| Crystal | Symmetry | measured | Method | Energy above hull [meV/atom] | Density [g/cm³] |
|---|---|---|---|---|---|
| orthorhombic copper germanate | Pbam, no. 55 | CuGeO3 (Pmma): density 5.11 g/cm³ | r2SCAN+U | 14 | 5.09 |